Computed values

compound  space group  functional  remark  result
CaAu₃Ga₃ intermetallic  P2₁/m, No. 11  r2SCAN  -  unit cell volume (14 atoms) 269.5 Å³; volume per atom 19.25 Å³
SrCdBiF (strontium cadmium bismuth fluoride)  P4/nmm, No. 129  HSE06  -  unit cell volume (Z = 2) 198.9 Å³; volume per atom 24.87 Å³
RbTlO  C2/m  r2SCAN  -  volume of the unit cell 308.4 Å³; number of formula units Z 4
CGe₁₂Si₃  P3m1, No. 156  HISS  -  unit cell volume (16 atoms) 328.9 Å³; volume per atom 20.55 Å³
Na₂V₃Cl₈ (sodium vanadium chloride)  R-3m, No. 166  PBE  not the ground state  cell volume (hexagonal axes) 929.0 Å³; number of formula units Z 3; volume per atom 23.82 Å³
NiCuZnAl intermetallic  P4mm, No. 99  PBEsol  -  unit cell volume (Z = 1) 48.30 Å³; volume per atom 12.07 Å³
ordered Rb₁.₅K₀.₅CuP  Pm, No. 6  r²SCAN+rVV10  -  volume of the conventional unit cell (8 atoms) 221.6 Å³
(C₆H₈O₄)(Br₂)  P-1, No. 2  r²SCAN+D4  -  unit cell volume (20 atoms) 240.2 Å³; volume per atom 12.01 Å³
Al4Nb3O14  P-1  r2SCAN  -  cell volume (42 atoms) 433.0 Å³; volume per atom 10.31 Å³
LiNbO3-type zinc tin trioxide  -  PBEsol  -  cell volume (hexagonal axes) 338.1 Å³; number of formula units Z 6
MnWO4  P2/c  vdW-DF2  -  cell volume V 146.2 Å³; number of atoms in the cell 12
B1 lead monosulfide  -  PET-MAD-S 1.6 (machine-learned potential)  -  volume of the unit cell 214.3 Å³; number of formula units Z 4; volume per atom 26.79 Å³
GaAl₃As₂PBi  Cm, No. 8  PET-OMAD-S (machine-learned potential)  -  conventional cell volume (16 atoms) 386.4 Å³; volume per atom 24.15 Å³
ScPdNi4  F-43m  AM05  -  unit-cell volume 297.0 Å³; number of formula units Z 4
Pd₃Se₅Cl  P-1, No. 2  r²SCAN+rVV10  -  unit cell volume 394.6 Å³; number of formula units Z 2
Ta₅Ru intermetallic  C2/m, No. 12  r²SCAN+D3(BJ)+SOC  -  cell volume 202.8 Å³; number of atoms in the cell 12
YPd₄Ag intermetallic  F-43m, No. 216  r2SCAN  -  cell volume 419.3 Å³; number of formula units Z 4; volume per atom 17.47 Å³
ThPd₂Al₃ intermetallic  P6/mmm, No. 191  r²SCAN+rVV10  -  unit-cell volume 107.9 Å³; number of formula units Z 1
Pt₂HfSi (platinum hafnium silicide)  P6₃/mmc, No. 194  r2SCAN  -  cell volume V (Z = 2) 131.7 Å³
Mg₃Au₄In₇ intermetallic  C2/m, No. 12  r2SCAN  -  volume of the conventional unit cell 622.4 Å³; number of formula units Z 2
NaGaO2  Pna21  HSE06  -  unit cell volume 211.7 Å³; number of formula units Z 4; volume per atom 13.23 Å³
Gd2MgO4  P63/mmc  r2SCAN  -  cell volume (Z = 2) 189.8 Å³; volume per atom 13.56 Å³
rock salt scandium monoantimonide  Fm-3m, No. 225  r2SCAN  -  unit cell volume (Z = 4) 203.5 Å³
dimanganese nitride  Pnnm, No. 58  PBEsol  -  volume of the conventional unit cell (6 atoms) 55.76 Å³; volume per atom 9.293 Å³